Calculated properties

r2SCAN+rVV10 with HSE06 band edges gives the InOCl/Sb₂Te₃ vdW heterojunction (remark: this method failed a lab check: barrier for holes) a valence-band offset (Sb₂Te₃ minus InOCl) of 3.47 eV.

r2SCAN+U gives KPu₂O₇ (space group #6) a total magnetic moment per atom of 0.00 μB per atom.

r2SCAN predicts that TiW₂ (space group #164) has a highest spin moment in any atom-centred sphere of 0.31 μB.

r2SCAN gives a (011̄2) slab of R-phase Mg₂₃Al₃₀ (terminated by Mg (out of MgAl) over Mg, MgAl and Al) a work function Φ of 3.72 eV.

r2SCAN+U gives a (110) slab of Rb₈Fe₂O₇ (space group #14) (terminated by Rb over Rb and, on the other side, terminated by Rb over O and Rb) a mean surface energy γ of 0.41 J/m², a position of filled surface states above the valence band edge of 0.40 eV, an empty surface state depth below EC of 0.95 eV and an isotropic part of the mean tensile surface stress of 0.2 N/m.

r2SCAN gives FeRh₅Zn₂B₂ (space group #127) an average Bader volume per Fe atom of 10.2 Å³, an average Bader volume per Rh atom of 15.5 Å³, an average Bader volume per Zn atom of 11.1 Å³ and an average Bader volume per B atom of 6.5 Å³.

r2SCAN+U+rVV10 predicts that CsNiCl₃ (space group #194) has a mean Bader effective charge QB of Cs of 0.88 e, a mean Bader effective charge QB of Ni of 1.16 e and a mean Bader effective charge QB of Cl of -0.68 e.

r2SCAN gives BaScGa₂ (space group #123) an absorption cross section per particle volume (C_abs/V) for a small sphere immersed in water, 400 to 700 nm of 18 μm²/μm³ and an absorption cross section per particle volume (C_abs/V) for a small sphere immersed in water, 700 to 1350 nm of 6.1 μm²/μm³.

r2SCAN+U+rVV10 predicts that Ti3PoCl7 (space group P3m1) has an E_above_hull of 65 meV atom⁻¹, a density of 3.44 g cm⁻³ and a ΔHf (incl. SOC) of -1.641 eV/atom.

r2SCAN predicts that CrNi₂Pd₆ (space group #69) has a mean Bader effective charge QB of Cr of 1.05 e, a mean Bader effective charge QB of Ni of 0.25 e and a mean Bader effective charge QB of Pd of -0.26 e.

r2SCAN+rVV10 predicts that the (0001) surface of rhombohedral Bi2Se3 (space group R-3m) has a surface energy σ of 0.15 J/m².

optB88-vdW gives NbPtAl₂ (space group #123) (+1.5% uniaxial strain along [001]) a lowest ω_opt(Γ) (< 0 if imaginary) of 69.03 1/cm.

PBEsol gives Lu substituting for Y in Y2Zn2In (space group P4/mbm) (1 in 12) a substitution energy of 0.15 eV.

r2SCAN predicts that YAu₆Ga₂ (space group #12) has an EFG Vzz (Y) of -4.84 ×10²¹ V/m², an Y-site field-gradient asymmetry parameter of 0.74, an EFG Vzz (Ga) of 3.99 ×10²¹ V/m², a Ga-site field-gradient asymmetry parameter of 0.31, an unsigned quadrupole coupling constant (QCC) of Ga of 16.5 MHz and a highest zero-field quadrupole resonance frequency of the Ga nuclei of 8.39 MHz.

HISS predicts that a (110)-cut slab of MgGeO₃ (about 8 Å thick, with S for the outermost O) has a calculated Eg^dir of 2.353 eV.

r2SCAN predicts that Zr₂Ge (space group #139) has a plasma energy ħω_p of 4.18 eV, a root mean square (RMS) electron velocity on the Fermi surface of 5.05 ×10⁵ m/s, a resistivity–mean free path product (ρλ) of 14.7 ×10⁻¹⁶ Ω m², an ωp,min of 3.37 eV, a maximum plasma frequency of 4.53 eV and a ρλ product along the best axis of 12.7 ×10⁻¹⁶ Ω m².